Calculations on Mg1 Ti4 [Immm] with DFT-r2SCAN yield a resistivity times mean free path along worst axis of 60.7 ×10⁻¹⁶ Ω m².
With DFT-r2SCAN, we obtain for MnFeGa [I4mm] (remark: doubtful; without LO-TO splitting) a highest zone-center phonon frequency of 252 cm-1.
With DFT-r2SCAN, we obtain for Cs2Na2BaF7 [C2/m] a magnetisation of 0.053 T and a spin polarisation at Fermi level of -68 %.
With HSEsol, we obtain for the (100) surface plane of Ag1 Au1 Ba1 Mg2 [I4mm] (8.9 Å film) a work function of 3.3 eV.
Calculations on Ba3Mg9Ag2 [Immm] with DFT-r2SCAN yield a states at the Fermi level of 0.65 per eV per atom.
With DFT-r2SCAN, we obtain for Pd6Cu5Al [Cmmm] a plasma frequency of 5.41 eV, a rms Fermi velocity of 8.38 ×10⁵ m/s, a resistivity times mean free path of 14.4 ×10⁻¹⁶ Ω m², a lowest plasma frequency of 5.33 eV, a highest plasma frequency of 5.52 eV and a resistivity times mean free path along best axis of 13.7 ×10⁻¹⁶ Ω m².
With r²SCAN+rVV10, we obtain for NiPdTe4 [P2/m] a bulk modulus of 59 GPa.
Calculations on BaMgWF7 [P21/c] with r²SCAN+U yield an energy above hull of 42 meV/atom and a density of 5.74 g/cm³.
Calculations on Ta(110) on NaTaO3(001) (orthorhombic perovskite structure) with r²SCAN+rVV10 with HSE06 band edges yield an electron barrier of 0.07 eV.
Calculations on Lu1 Na1 P2 S6 [P-1] with DFT-r2SCAN (remark: without LO-TO splitting) yield a highest zone-center phonon frequency of 624 cm-1.
With r²SCAN+rVV10, we obtain for BaSr2InN [P4/mmm] a net magnetic moment of 0.0 μB/atom.
Calculations on Cu1 Mo1 Ti1 Zr1 [F-43m] with DFT-r2SCAN yield a unscreened plasma energy of free electrons of 4.44 eV, a lowest plasmon of 14.53 eV, a plasmonic quality −ε1/ε2 at 633 nm of 0.18, a sunlight absorbed by an opaque piece of 37 %, a daylight through a 10 nm film of 21 % and a mean interband ε2 from 800 to 2500 nm of 55.
With DFT-r2SCAN, we obtain for Al5 Zn3 [P-1] a states at the Fermi level per eV per atom of its element (Zn 3d) of 0.015 and a states at the Fermi level per eV per atom of its element (Al 3p) of 0.28.
With r²SCAN+rVV10, we obtain for a tetragonal Cr5B3(101)/tetragonal ZnSiAs2(100) junction, fit 2 (remark: this method failed a lab check: work of separation) a work of separation of 2.91 J/m².
With Boltzmann equation in r²SCAN, with Zn's mass set to 112.4, we obtain for spinel zinc rhodium oxide (temperature: 300, mass of: Zn, mass: 112.4) a mean lattice thermal conductivity at 300 K by the Boltzmann equation in r2SCAN, with one element's mass changed of 34.97 W/(m K), a lattice thermal conductivity in its best direction at 300 K by the Boltzmann equation in r2SCAN, with one element's mass changed of 34.97 W/(m K), a lattice thermal conductivity in its worst direction at 300 K by the Boltzmann equation in r2SCAN, with one element's mass changed of 34.97 W/(m K), a ratio of the best direction's lattice thermal conductivity to the worst's at 300 K by the Boltzmann equation in r2SCAN, with one element's mass changed of 1.00, a mean lattice thermal conductivity with one isotope of each element at 300 K by the Boltzmann equation in r2SCAN, with one element's mass changed of 35.98 W/(m K) and a mean width of the phonons, as a share of their frequency, at 300 K by the Boltzmann equation in r2SCAN, with one element's mass changed of 0.47 %.
With HSEsol, we obtain for O8 Sn1 Zn6 [Fm-3m] a calculated band gap of 2.7 eV.